Calculated properties

Ti2OsPd [Pm-3m, no. 221] by DFT (PBE) => conventional cell volume (16 atoms) 245.6 Å³
MnNi2Cu [I4/mmm, no. 139] by r2SCAN meta-GGA => conventional cell volume 91.44 Å³, number of atoms in the cell 8
MgPd14Sb [P4/mmm, no. 123] by r2SCAN meta-GGA => conventional cell volume 244.5 Å³, number of formula units Z 1
Ba4P2S [Fd-3m, no. 227] by DFT (PBEsol) => conventional cell volume (Z = 8) 2271 Å³, volume per atom 40.56 Å³
RuCu3Al8 [C222, no. 21] by DFT (PBEsol) => conventional cell volume 354.6 Å³, number of atoms in the cell 24
Al2PSb [P3m1] by DFT (PBE) => conventional cell volume 100.7 Å³, number of atoms in the cell 4
Fe2BiAsO6 [Cmc21, no. 36] by PBE+U => conventional cell volume 557.2 Å³, number of atoms in the cell 40
WO3 [P4/nmm, no. 129] by DFT (PBEsol) => conventional cell volume 111.5 Å³, number of atoms in the cell 8
Ti2VCN2 [P-3m1] by DFT (PBE) (remark: doubtful) => conventional cell volume (6 atoms) 56.85 Å³
C26H18F8N4O8 [P-1] by r²SCAN+rVV10 => conventional cell volume (Z = 1) 597.1 Å³
TiSiO4 [C2, no. 5] by MACE-MPA-0 (machine-learned potential) => conventional cell volume (Z = 6) 575.6 Å³
CsLaNb2O7 [P4/mmm] by r2SCAN meta-GGA => conventional cell volume (Z = 1) 172.8 Å³
ZrMo2C2 [Immm, no. 71] by r²SCAN+D3(BJ) => conventional cell volume (10 atoms) 132.3 Å³
Ba3Sr6Mg6Cu6As4P8 [C2/m, no. 12] by HSE06 hybrid DFT => conventional cell volume 1533 Å³, number of formula units Z 2
V2In [I4/mmm, no. 139] by DFT-LDA => conventional cell volume 89.83 Å³, number of atoms in the cell 6
Ag2NiGeTe4 [I-42m, no. 121] by PET-OMat-S (machine-learned potential) => conventional cell volume 397.1 Å³, number of formula units Z 2
BaAg2As2 [I4/mmm, no. 139] by DFT (PBEsol) => conventional cell volume 226.5 Å³, number of atoms in the cell 10
SrYRh4 [F-43m, no. 216] by r2SCAN meta-GGA => conventional cell volume 436.6 Å³, number of atoms in the cell 24
W2Ru3Pt [P1, no. 1] by MACE-MPA-0 (machine-learned potential) => conventional cell volume 89.94 Å³, number of formula units Z 1
Ca2LaMg9 [R-3m, no. 166] by r2SCAN meta-GGA => conventional cell volume (hexagonal axes, Z = 3) 980.3 Å³
AuZn [P213, no. 198] by HSE06 hybrid DFT => conventional cell volume (8 atoms) 129.1 Å³, volume per atom 16.13 Å³
GeC3Si16 [P1] by DFT (PBE) => conventional cell volume (Z = 1) 340.9 Å³
Ba2Pd2P2H [P21, no. 4] by r2SCAN meta-GGA => conventional cell volume (Z = 2) 308.3 Å³
Y3PdAg2 [P-3m1, no. 164] by PET-OMAD-S (machine-learned potential) => conventional cell volume 132.7 Å³, number of formula units Z 1
Ca2CrReO6 [Fm-3m, no. 225] by PET-OMat-S (machine-learned potential) => conventional cell volume 476.2 Å³, number of formula units Z 4
ordered Cd0.25Zn0.75Te [P3m1, no. 156] by SevenNet-l3i5+D3(BJ) (machine-learned potential) => conventional cell volume 239.2 Å³, number of atoms in the cell 8
VSn3S4Se4 [P-3m1] by PBE+D3(BJ) => conventional cell volume 268.9 Å³, number of atoms in the cell 12
β-MgMoO4 [C2/m] by MS2 => conventional cell volume 640.8 Å³, number of formula units Z 8
CoZn4O5 [Immm] by DFT (PBE) => conventional cell volume (20 atoms) 201.9 Å³, volume per atom 10.10 Å³
Ti3SiO8 [P2/m, no. 10] by DFT (PBE) => conventional cell volume (Z = 1) 120.1 Å³
Sr3Zr2O7 [Cmc21] by r2SCAN meta-GGA => conventional cell volume 710.4 Å³, number of atoms in the cell 48
Na2CrSnI6 [R3] by r2SCAN meta-GGA => conventional cell volume (hexagonal axes, Z = 3) 1108 Å³